Computed values

r2SCAN predicts that Ti5In4 [I4/mmm] has a unit-cell volume (18 atoms) of 341.5 Å³.
EAM (force field) predicts that AlPtPd<sub>2</sub> [P4/mmm] has a cell volume V (Z = 1) of 59.58 Å³ and a volume per atom of 14.90 Å³.
rev-vdW-DF2 predicts that CuSiS<sub>2</sub>Se [C2/m] has a unit cell volume (20 atoms) of 412.9 Å³ and a volume per atom of 20.65 Å³.
MACE-MPA-0 (machine-learned potential) predicts that CsAgO [Cmcm] has a cell volume of 368.7 Å³, a number of atoms in the cell of 12 and a volume per atom of 30.72 Å³.
PBE0 predicts that strontium zirconate (SrZrO<sub>3</sub>) [Pnma] has a cell volume V of 275.8 Å³, a number of formula units Z of 4 and a volume per atom of 13.79 Å³.
PET-MAD-S 1.6 (machine-learned potential) gives GeBi<sub>2</sub>Se<sub>2</sub>Te<sub>2</sub> [I-4m2] a volume of the unit cell of 438.3 Å³, a number of formula units Z of 2 and a volume per atom of 31.31 Å³.
PET-OMAD-S (machine-learned potential) predicts that Ag<sub>5</sub>Ca [P6/mmm] has a cell volume of 120.3 Å³ and a number of formula units Z of 1.
PET-OMat-S (machine-learned potential) predicts that Ti6CoCu [I4/mmm] has a unit cell volume of 246.7 Å³ and a number of atoms in the cell of 16.
PBE predicts that rock-salt cerium monosulfide has a conventional cell volume (8 atoms) of 184.0 Å³.
r2SCAN+rVV10 predicts that Cd<sub>3</sub>HgO<sub>2</sub>F<sub>4</sub> [Ibca] has a cell volume of 1206 Å³, a number of formula units Z of 8 and a volume per atom of 15.08 Å³.
rVV10 predicts that SnTiS<sub>4</sub> [Cm] has a volume of the unit cell (Z = 2) of 262.7 Å³.
LDA predicts that Ge<sub>2</sub>Ga<sub>2</sub>Te<sub>5</sub> [R3m] has a conventional cell volume (hexagonal axes, Z = 3) of 701.3 Å³.
r2SCAN predicts that InNd2Ge2 [#127] has a cell volume V of 248.1 Å³ and a number of formula units Z of 2.
AM05 gives Zr<sub>2</sub>TiMgC [P4/mmm] a unit cell volume of 87.92 Å³ and a number of atoms in the cell of 5.
HSE06 predicts that hexagonal lanthanum oxide [P-3m1] has a unit cell volume (Z = 1) of 81.65 Å³.
PBEsol gives Bi<sub>4</sub>Sc<sub>5</sub>Te [Immm] a volume of the conventional unit cell (20 atoms) of 517.5 Å³.
r2SCAN predicts that SnAg<sub>8</sub> [I4/mmm] has a volume of the unit cell (Z = 2) of 322.9 Å³.
PBEsol predicts that molybdenum mononitride (MoN) [P6<sub>3</sub>/mmc] has a volume of the conventional unit cell (8 atoms) of 78.48 Å³ and a volume per atom of 9.810 Å³.
MS-PBEl gives Li<sub>2</sub>Rb<sub>2</sub>SeTe [P4mm] a cell volume of 184.9 Å³ and a number of formula units Z of 1.
HSE12 gives HfAuIn [F-43m] a unit-cell volume of 262.3 Å³, a number of formula units Z of 4 and a volume per atom of 21.85 Å³.
HSE06 predicts that Bi<sub>2</sub>RbNaS<sub>4</sub> [C2] has a volume of the unit cell of 480.3 Å³ and a number of atoms in the cell of 16.
rev-vdW-DF2 predicts that AlBNP [C2/m] has a volume of the unit cell (Z = 4) of 206.4 Å³.
r2SCAN predicts that Al<sub>2</sub>Tc [I4/mmm] has a cell volume of 85.74 Å³ and a number of atoms in the cell of 6.
PBEsol predicts that SnBeO<sub>2</sub> [I-42d] has a cell volume V (Z = 4) of 181.0 Å³.
PBEsol gives In<sub>2</sub>Cr<sub>5</sub>Ti [P-4m2] a cell volume V (Z = 1) of 111.2 Å³.
PBEsol gives CoSrTeO<sub>5</sub> [C2/c] a cell volume (Z = 4) of 433.2 Å³ and a volume per atom of 13.54 Å³.
r2SCAN+rVV10 gives MoBiSmO<sub>5</sub> [P-1] a volume of the unit cell (Z = 4) of 436.5 Å³.
PBEsol gives B2 RhAl [Pm-3m] a conventional cell volume of 26.25 Å³, a number of formula units Z of 1 and a volume per atom of 13.13 Å³.
LDA predicts that cadmium selenide (CdSe) [P6<sub>3</sub>/mmc] has a unit cell volume of 102.8 Å³ and a number of formula units Z of 2.
r2SCAN+rVV10 gives Tm<sub>13</sub>Te<sub>20</sub> [P2/m] a unit-cell volume of 1100 Å³, a number of atoms in the cell of 33 and a volume per atom of 33.33 Å³.
PBEsol gives α-LiFeO2-type lithium indium oxide a unit cell volume (16 atoms) of 174.5 Å³.
r2SCAN predicts that InAgPt<sub>2</sub> [Cmmm] has a unit-cell volume (8 atoms) of 134.0 Å³.